{"formula": "Li7NbO6", "sg": "R3", "case": "electrons in the conduction band", "xc": "r2SCAN with spin–orbit coupling", "remark": "The electrons are so heavy that they may hop rather than move in bands, which the calculation assumes", "Seebeck coefficient at 900 K and a carrier concentration of 1e+18 cm⁻³ [μV K⁻¹]": -866, "Seebeck coefficient at 900 K and a carrier concentration of 1e+19 cm⁻³ [μV K⁻¹]": -667, "Seebeck coefficient at 900 K and a carrier concentration of 1e+20 cm⁻³ [μV K⁻¹]": -469, "Seebeck coefficient at 900 K and a carrier concentration of 1e+21 cm⁻³ [μV K⁻¹]": -270}
{"formula": "BaAl2Ti2O8", "sg": "P-3", "case": "electrons in the conduction band", "xc": "r2SCAN with spin–orbit coupling", "remark": "The electrons are so heavy that they may hop rather than move in bands, which the calculation assumes", "Seebeck coefficient at 900 K and a carrier concentration of 1e+18 cm⁻³ [μV K⁻¹]": -883, "Seebeck coefficient at 900 K and a carrier concentration of 1e+19 cm⁻³ [μV K⁻¹]": -684, "Seebeck coefficient at 900 K and a carrier concentration of 1e+20 cm⁻³ [μV K⁻¹]": -486, "Seebeck coefficient at 900 K and a carrier concentration of 1e+21 cm⁻³ [μV K⁻¹]": -286}
{"formula": "BOS", "sg": "P1", "case": "hole transport", "xc": "r2SCAN with spin–orbit coupling", "remark": "The undoped crystal's own electrons and holes change the coefficient by 10 μV/K or more up to 10¹⁸ per cm³ at 900 K, and the second set's often at heavier doping and lower temperature too. Those values hang on the gap, and on giving electrons and holes the same relaxation time. r2SCAN usually makes a gap too narrow. HSE06 gives these bands a gap of 2.17 eV", "Seebeck coefficient at 900 K and a carrier concentration of 1e+18 cm⁻³ [μV K⁻¹]": 632, "Seebeck coefficient at 900 K and a carrier concentration of 1e+19 cm⁻³ [μV K⁻¹]": 446, "Seebeck coefficient at 900 K and a carrier concentration of 1e+20 cm⁻³ [μV K⁻¹]": 254, "Seebeck coefficient at 900 K and a carrier concentration of 1e+21 cm⁻³ [μV K⁻¹]": 99}
{"formula": "Mg4CdSe5", "sg": "P3m1", "case": "electrons", "xc": "r2SCAN with spin–orbit coupling", "Seebeck coefficient at 900 K and a carrier concentration of 1e+18 cm⁻³ [μV K⁻¹]": -421, "Seebeck coefficient at 900 K and a carrier concentration of 1e+19 cm⁻³ [μV K⁻¹]": -224, "Seebeck coefficient at 900 K and a carrier concentration of 1e+20 cm⁻³ [μV K⁻¹]": -59}
{"formula": "CaZnPb", "sg": "P6_3mc", "case": "hole transport", "xc": "r2SCAN with spin–orbit coupling", "remark": "The undoped crystal's own electrons and holes change the coefficient by 10 μV/K or more up to 10²⁰ per cm³ at 300 K, up to 10²⁰ at 600 K and up to 10²¹ at 900 K, and the second set's often at heavier doping and lower temperature too. Those values, of which some even have their sign reversed, hang on the overlap, and on giving electrons and holes the same relaxation time. r2SCAN can close a real gap. HSE06 gives these bands no gap", "Seebeck coefficient at 900 K and a carrier concentration of 1e+18 cm⁻³ [μV K⁻¹]": -66, "Seebeck coefficient at 900 K and a carrier concentration of 1e+19 cm⁻³ [μV K⁻¹]": -66, "Seebeck coefficient at 900 K and a carrier concentration of 1e+20 cm⁻³ [μV K⁻¹]": -60, "Seebeck coefficient at 900 K and a carrier concentration of 1e+21 cm⁻³ [μV K⁻¹]": 34}
{"formula": "Ca2LuNbO6", "sg": "P21/c", "case": "electrons", "xc": "HSE06 with spin–orbit coupling", "Seebeck coefficient at 900 K and a carrier concentration of 1e+18 cm⁻³ [μV K⁻¹]": -767, "Seebeck coefficient at 900 K and a carrier concentration of 1e+19 cm⁻³ [μV K⁻¹]": -569, "Seebeck coefficient at 900 K and a carrier concentration of 1e+20 cm⁻³ [μV K⁻¹]": -374, "Seebeck coefficient at 900 K and a carrier concentration of 1e+21 cm⁻³ [μV K⁻¹]": -192}
{"formula": "Ga2Se2S", "sg": "Cc", "case": "hole transport", "xc": "HSE06 with spin–orbit coupling", "Seebeck coefficient at 900 K and a carrier concentration of 1e+18 cm⁻³ [μV K⁻¹]": 704, "Seebeck coefficient at 900 K and a carrier concentration of 1e+19 cm⁻³ [μV K⁻¹]": 506, "Seebeck coefficient at 900 K and a carrier concentration of 1e+20 cm⁻³ [μV K⁻¹]": 312, "Seebeck coefficient at 900 K and a carrier concentration of 1e+21 cm⁻³ [μV K⁻¹]": 141}
{"formula": "monoclinic GeAs", "sg": "C2/m", "case": "electrons", "xc": "r2SCAN with spin–orbit coupling", "remark": "The undoped crystal's own electrons and holes change the coefficient by 10 μV/K or more up to 10¹⁹ per cm³ at 900 K, and the second set's often at heavier doping and lower temperature too. Those values hang on the gap, and on giving electrons and holes the same relaxation time. r2SCAN usually makes a gap too narrow. HSE06 gives these bands a gap of 0.93 eV", "Seebeck coefficient at 900 K and a carrier concentration of 1e+18 cm⁻³ [μV K⁻¹]": -273, "Seebeck coefficient at 900 K and a carrier concentration of 1e+19 cm⁻³ [μV K⁻¹]": -459, "Seebeck coefficient at 900 K and a carrier concentration of 1e+20 cm⁻³ [μV K⁻¹]": -290, "Seebeck coefficient at 900 K and a carrier concentration of 1e+21 cm⁻³ [μV K⁻¹]": -132}
{"formula": "Sn3TeSeS", "sg": "P2_1/m", "case": "electrons in the conduction band", "xc": "HSE06 with spin–orbit coupling", "Seebeck coefficient at 900 K and a carrier concentration of 1e+18 cm⁻³ [μV K⁻¹]": -237, "Seebeck coefficient at 900 K and a carrier concentration of 1e+19 cm⁻³ [μV K⁻¹]": -282, "Seebeck coefficient at 900 K and a carrier concentration of 1e+20 cm⁻³ [μV K⁻¹]": -136}
{"formula": "Ba2MgAs2", "sg": "Cmc21", "case": "electrons", "xc": "r2SCAN with spin–orbit coupling", "Seebeck coefficient at 900 K and a carrier concentration of 1e+18 cm⁻³ [μV K⁻¹]": -579, "Seebeck coefficient at 900 K and a carrier concentration of 1e+19 cm⁻³ [μV K⁻¹]": -385, "Seebeck coefficient at 900 K and a carrier concentration of 1e+20 cm⁻³ [μV K⁻¹]": -205, "Seebeck coefficient at 900 K and a carrier concentration of 1e+21 cm⁻³ [μV K⁻¹]": -93}
{"formula": "Ge5SeS4", "sg": "C2/m", "case": "hole transport", "xc": "HSE06 with spin–orbit coupling", "Seebeck coefficient at 900 K and a carrier concentration of 1e+18 cm⁻³ [μV K⁻¹]": 80, "Seebeck coefficient at 900 K and a carrier concentration of 1e+19 cm⁻³ [μV K⁻¹]": 147, "Seebeck coefficient at 900 K and a carrier concentration of 1e+20 cm⁻³ [μV K⁻¹]": 112}
{"formula": "Ba2BiSbO6", "sg": "Fm-3m", "case": "hole transport", "xc": "r2SCAN with spin–orbit coupling", "Seebeck coefficient at 900 K and a carrier concentration of 1e+18 cm⁻³ [μV K⁻¹]": 730, "Seebeck coefficient at 900 K and a carrier concentration of 1e+19 cm⁻³ [μV K⁻¹]": 531, "Seebeck coefficient at 900 K and a carrier concentration of 1e+20 cm⁻³ [μV K⁻¹]": 333, "Seebeck coefficient at 900 K and a carrier concentration of 1e+21 cm⁻³ [μV K⁻¹]": 136}
{"formula": "Sr2SnTe2S2", "sg": "P2_1/m", "case": "electrons in the conduction band", "xc": "HSE06 with spin–orbit coupling", "Seebeck coefficient at 900 K and a carrier concentration of 1e+18 cm⁻³ [μV K⁻¹]": -538, "Seebeck coefficient at 900 K and a carrier concentration of 1e+19 cm⁻³ [μV K⁻¹]": -374, "Seebeck coefficient at 900 K and a carrier concentration of 1e+20 cm⁻³ [μV K⁻¹]": -190, "Seebeck coefficient at 900 K and a carrier concentration of 1e+21 cm⁻³ [μV K⁻¹]": -72}
{"formula": "LiCaGaF6", "sg": "P-31c", "case": "holes", "xc": "HSE06 with spin–orbit coupling", "remark": "The holes are so heavy that they may hop rather than move in bands, which the calculation assumes", "Seebeck coefficient at 900 K and a carrier concentration of 1e+18 cm⁻³ [μV K⁻¹]": 988, "Seebeck coefficient at 900 K and a carrier concentration of 1e+19 cm⁻³ [μV K⁻¹]": 790, "Seebeck coefficient at 900 K and a carrier concentration of 1e+20 cm⁻³ [μV K⁻¹]": 591, "Seebeck coefficient at 900 K and a carrier concentration of 1e+21 cm⁻³ [μV K⁻¹]": 393}
{"formula": "MgInGaTe4", "sg": "I-4", "case": "electrons", "xc": "HSE06 with spin–orbit coupling", "Seebeck coefficient at 900 K and a carrier concentration of 1e+18 cm⁻³ [μV K⁻¹]": -672, "Seebeck coefficient at 900 K and a carrier concentration of 1e+19 cm⁻³ [μV K⁻¹]": -475, "Seebeck coefficient at 900 K and a carrier concentration of 1e+20 cm⁻³ [μV K⁻¹]": -285, "Seebeck coefficient at 900 K and a carrier concentration of 1e+21 cm⁻³ [μV K⁻¹]": -131}
{"formula": "K5AuP2", "sg": "P6_3/mmc", "case": "electrons in the conduction band", "xc": "HSE06 with spin–orbit coupling", "Seebeck coefficient at 900 K and a carrier concentration of 1e+18 cm⁻³ [μV K⁻¹]": -497, "Seebeck coefficient at 900 K and a carrier concentration of 1e+19 cm⁻³ [μV K⁻¹]": -304, "Seebeck coefficient at 900 K and a carrier concentration of 1e+20 cm⁻³ [μV K⁻¹]": -134}
{"formula": "RbBiS2", "sg": "R-3m", "case": "hole transport", "xc": "HSE06 with spin–orbit coupling", "Seebeck coefficient at 900 K and a carrier concentration of 1e+18 cm⁻³ [μV K⁻¹]": 837, "Seebeck coefficient at 900 K and a carrier concentration of 1e+19 cm⁻³ [μV K⁻¹]": 645, "Seebeck coefficient at 900 K and a carrier concentration of 1e+20 cm⁻³ [μV K⁻¹]": 447, "Seebeck coefficient at 900 K and a carrier concentration of 1e+21 cm⁻³ [μV K⁻¹]": 246}
{"formula": "BaSr5O6", "sg": "C2/m", "case": "electrons", "xc": "HSE06 with spin–orbit coupling", "Seebeck coefficient at 900 K and a carrier concentration of 1e+18 cm⁻³ [μV K⁻¹]": -658, "Seebeck coefficient at 900 K and a carrier concentration of 1e+19 cm⁻³ [μV K⁻¹]": -460, "Seebeck coefficient at 900 K and a carrier concentration of 1e+20 cm⁻³ [μV K⁻¹]": -265, "Seebeck coefficient at 900 K and a carrier concentration of 1e+21 cm⁻³ [μV K⁻¹]": -95}
{"formula": "CaSc2TiO6", "sg": "R3", "case": "hole transport", "xc": "r2SCAN with spin–orbit coupling", "Seebeck coefficient at 900 K and a carrier concentration of 1e+18 cm⁻³ [μV K⁻¹]": 868, "Seebeck coefficient at 900 K and a carrier concentration of 1e+19 cm⁻³ [μV K⁻¹]": 670, "Seebeck coefficient at 900 K and a carrier concentration of 1e+20 cm⁻³ [μV K⁻¹]": 472, "Seebeck coefficient at 900 K and a carrier concentration of 1e+21 cm⁻³ [μV K⁻¹]": 275}
{"formula": "Bi(SO4)F", "sg": "C2/m", "case": "electrons in the conduction band", "xc": "r2SCAN with spin–orbit coupling", "Seebeck coefficient at 900 K and a carrier concentration of 1e+18 cm⁻³ [μV K⁻¹]": -729, "Seebeck coefficient at 900 K and a carrier concentration of 1e+19 cm⁻³ [μV K⁻¹]": -530, "Seebeck coefficient at 900 K and a carrier concentration of 1e+20 cm⁻³ [μV K⁻¹]": -334, "Seebeck coefficient at 900 K and a carrier concentration of 1e+21 cm⁻³ [μV K⁻¹]": -156}
{"formula": "tetragonal sodium thiophosphate", "sg": "P-42_1c", "case": "electrons in the conduction band", "xc": "HSE06 with spin–orbit coupling", "Seebeck coefficient at 900 K and a carrier concentration of 1e+18 cm⁻³ [μV K⁻¹]": -571, "Seebeck coefficient at 900 K and a carrier concentration of 1e+19 cm⁻³ [μV K⁻¹]": -374, "Seebeck coefficient at 900 K and a carrier concentration of 1e+20 cm⁻³ [μV K⁻¹]": -187, "Seebeck coefficient at 900 K and a carrier concentration of 1e+21 cm⁻³ [μV K⁻¹]": -66}
{"formula": "Bi3O4F", "sg": "P2/c", "case": "electrons in the conduction band", "xc": "r2SCAN with spin–orbit coupling", "Seebeck coefficient at 900 K and a carrier concentration of 1e+18 cm⁻³ [μV K⁻¹]": -636, "Seebeck coefficient at 900 K and a carrier concentration of 1e+19 cm⁻³ [μV K⁻¹]": -440, "Seebeck coefficient at 900 K and a carrier concentration of 1e+20 cm⁻³ [μV K⁻¹]": -255, "Seebeck coefficient at 900 K and a carrier concentration of 1e+21 cm⁻³ [μV K⁻¹]": -118}
{"formula": "CaCu2S2", "sg": "P-3m1", "case": "electrons", "xc": "r2SCAN with spin–orbit coupling", "Seebeck coefficient at 900 K and a carrier concentration of 1e+18 cm⁻³ [μV K⁻¹]": -482, "Seebeck coefficient at 900 K and a carrier concentration of 1e+19 cm⁻³ [μV K⁻¹]": -292, "Seebeck coefficient at 900 K and a carrier concentration of 1e+20 cm⁻³ [μV K⁻¹]": -166, "Seebeck coefficient at 900 K and a carrier concentration of 1e+21 cm⁻³ [μV K⁻¹]": -146}
{"formula": "BaCaZnTe3", "sg": "Cmcm", "case": "electrons in the conduction band", "xc": "HSE06 with spin–orbit coupling", "Seebeck coefficient at 900 K and a carrier concentration of 1e+18 cm⁻³ [μV K⁻¹]": -538, "Seebeck coefficient at 900 K and a carrier concentration of 1e+19 cm⁻³ [μV K⁻¹]": -342, "Seebeck coefficient at 900 K and a carrier concentration of 1e+20 cm⁻³ [μV K⁻¹]": -166}
{"formula": "monoclinic dysprosium oxide", "case": "electrons in the conduction band", "xc": "HSE06", "Seebeck coefficient at 900 K and a carrier concentration of 1e+18 cm⁻³ [μV K⁻¹]": -652, "Seebeck coefficient at 900 K and a carrier concentration of 1e+19 cm⁻³ [μV K⁻¹]": -454, "Seebeck coefficient at 900 K and a carrier concentration of 1e+20 cm⁻³ [μV K⁻¹]": -262, "Seebeck coefficient at 900 K and a carrier concentration of 1e+21 cm⁻³ [μV K⁻¹]": -106}
{"formula": "BaPt(SO4)2", "sg": "C2/m", "case": "holes", "xc": "HSE06 with spin–orbit coupling", "remark": "The holes are so heavy that they may hop rather than move in bands, which the calculation assumes", "Seebeck coefficient at 900 K and a carrier concentration of 1e+18 cm⁻³ [μV K⁻¹]": 800, "Seebeck coefficient at 900 K and a carrier concentration of 1e+19 cm⁻³ [μV K⁻¹]": 602, "Seebeck coefficient at 900 K and a carrier concentration of 1e+20 cm⁻³ [μV K⁻¹]": 403, "Seebeck coefficient at 900 K and a carrier concentration of 1e+21 cm⁻³ [μV K⁻¹]": 201}
{"formula": "Ba2AlH7", "sg": "C2/c", "case": "holes", "xc": "HSE06 with spin–orbit coupling", "Seebeck coefficient at 900 K and a carrier concentration of 1e+18 cm⁻³ [μV K⁻¹]": 758, "Seebeck coefficient at 900 K and a carrier concentration of 1e+19 cm⁻³ [μV K⁻¹]": 559, "Seebeck coefficient at 900 K and a carrier concentration of 1e+20 cm⁻³ [μV K⁻¹]": 361, "Seebeck coefficient at 900 K and a carrier concentration of 1e+21 cm⁻³ [μV K⁻¹]": 164}
{"formula": "PbBi4Te7", "sg": "P-3m1", "case": "electrons in the conduction band", "xc": "r2SCAN with spin–orbit coupling", "remark": "The undoped crystal's own electrons and holes change the coefficient by 10 μV/K or more up to 10¹⁹ per cm³ at 300 K, up to 10¹⁹ at 600 K and up to 10²⁰ at 900 K, and the second set's often at heavier doping and lower temperature too. Those values, of which some even have their sign reversed, hang on the gap, and on giving electrons and holes the same relaxation time. r2SCAN usually makes a gap too narrow. HSE06 gives these bands a gap of 0.07 eV", "Seebeck coefficient at 900 K and a carrier concentration of 1e+20 cm⁻³ [μV K⁻¹]": -103}
{"formula": "Li2(BF4)F", "sg": "I4_1/amd", "case": "electrons in the conduction band", "xc": "HSE06 with spin–orbit coupling", "Seebeck coefficient at 900 K and a carrier concentration of 1e+18 cm⁻³ [μV K⁻¹]": -592, "Seebeck coefficient at 900 K and a carrier concentration of 1e+19 cm⁻³ [μV K⁻¹]": -394, "Seebeck coefficient at 900 K and a carrier concentration of 1e+20 cm⁻³ [μV K⁻¹]": -204, "Seebeck coefficient at 900 K and a carrier concentration of 1e+21 cm⁻³ [μV K⁻¹]": -66}
{"formula": "cubic Y2O3", "sg": "Ia-3", "case": "holes", "xc": "r2SCAN with spin–orbit coupling", "Seebeck coefficient at 900 K and a carrier concentration of 1e+18 cm⁻³ [μV K⁻¹]": 844, "Seebeck coefficient at 900 K and a carrier concentration of 1e+19 cm⁻³ [μV K⁻¹]": 646, "Seebeck coefficient at 900 K and a carrier concentration of 1e+20 cm⁻³ [μV K⁻¹]": 448, "Seebeck coefficient at 900 K and a carrier concentration of 1e+21 cm⁻³ [μV K⁻¹]": 249}
{"formula": "KB21H18", "sg": "C2", "case": "electrons in the conduction band", "xc": "HSE06 with spin–orbit coupling", "Seebeck coefficient at 900 K and a carrier concentration of 1e+18 cm⁻³ [μV K⁻¹]": -759, "Seebeck coefficient at 900 K and a carrier concentration of 1e+19 cm⁻³ [μV K⁻¹]": -561, "Seebeck coefficient at 900 K and a carrier concentration of 1e+20 cm⁻³ [μV K⁻¹]": -362, "Seebeck coefficient at 900 K and a carrier concentration of 1e+21 cm⁻³ [μV K⁻¹]": -161}
{"formula": "BaCaZnSb2", "sg": "Cmc21", "case": "electrons", "xc": "HSE06 with spin–orbit coupling", "Seebeck coefficient at 900 K and a carrier concentration of 1e+18 cm⁻³ [μV K⁻¹]": -92, "Seebeck coefficient at 900 K and a carrier concentration of 1e+19 cm⁻³ [μV K⁻¹]": -254, "Seebeck coefficient at 900 K and a carrier concentration of 1e+20 cm⁻³ [μV K⁻¹]": -145}